According to r²SCAN+U and HSE06, orthorhombic MgFeGaO4 (Imma) has a max. polar LO freq. of 700 cm-1.

According to r²SCAN and r²SCAN+rVV10, PuBr3-type DyCl3 has a max. polar LO freq. of 284 cm-1.

According to r²SCAN and r²SCAN+rVV10, BiInSe3 (Cmc21) has a max. polar LO freq. of 203 cm-1.

At the r²SCAN+U and HSE06 level, rhombohedral Ni2GaSbO6 (R3) shows a max. polar LO freq. of 718 cm-1.